Simulation summary

zinc-blende InN, uniaxial strain ε = +2% along [110] by PBEsol on HSE06 bands + spin-orbit coupling (remark: doubtful) -> hole mobility at 300 K averaged over x, y and z 149.6 cm²/Vs, 300 K mobility of holes in the loading direction 102.9 cm²/Vs, average hole mobility perpendicular to the stress at 300 K 172.9 cm²/Vs [experimental value: unstrained InN (wurtzite, P63mc): hole mobility = 30 cm²/(V s) (300 K)]
SnC [P4_2/mnm] by PBEsol on HSE06 bands + spin-orbit coupling (remark: doubtful) -> hole mobility at 300 K averaged over x, y and z 171.9 cm²/Vs, basal-plane hole mobility at 300 K 197.1 cm²/Vs, hole mobility along the c axis at 300 K 121.3 cm²/Vs